DFT results

compound  space group  functional  remark  result
NiPdPtGe  Fmmm, orthorhombic  r2SCAN  -  magnetic moment per formula unit 0.00 μB
GdCu₂O₄  C2/c, monoclinic  r2SCAN  -  total spin moment 0.00 μB/formula unit
Ag₂CuVTe₄  P4̄2m, tetragonal  r²SCAN+rVV10  -  total magnetic moment 0.00 μB per formula unit
MnIr₂  I4/mmm, tetragonal  r2SCAN  -  magnetic moment 0.00 μB per formula unit
Ni2Sc2O5  Pbam  r²SCAN+U  the magnetic order is undecided  total spin moment per formula unit 2.00 μB
CuZn₅O₆  Cm, monoclinic  LDA  -  total magnetic moment 0.00 μB/formula unit
CsSrPuBr₆  P3̄1c, trigonal  r²SCAN+rVV10  -  net magnetic moment 5.00 μB per formula unit
Cs₃RhClF₅  P2₁/m, monoclinic  r²SCAN+rVV10  -  total magnetic moment per formula unit 0.00 μB
CaV₃O₈  C2/m, monoclinic  r²SCAN+U  the magnetic order is undecided  total magnetic moment 1.00 μB per formula unit
CoPtGa₂O₆  R3, rhombohedral  r²SCAN+U  -  magnetic moment 0.00 μB per formula unit
ZrCuAuP₂  P3m1, trigonal  r2SCAN  -  magnetic moment 0.00 μB/formula unit
TlFeSe₂  C2/m, monoclinic  r²SCAN+rVV10  -  magnetic moment per formula unit 0.00 μB
RbVCl3  P63/mmc  r2SCAN  not the ground state  net moment 3.0 μB/formula unit
La₂MnAs₂Se  Pmmn, orthorhombic  r2SCAN  -  magnetic moment per formula unit 0.00 μB
Ba3Gd2Al5Sn  P-6m2  PBE+U  another spin order may be lower  magnetic moment 15.21 μB/formula unit
CoNiAl₂  P4/mmm, tetragonal  LDA  -  total magnetic moment per formula unit 0.00 μB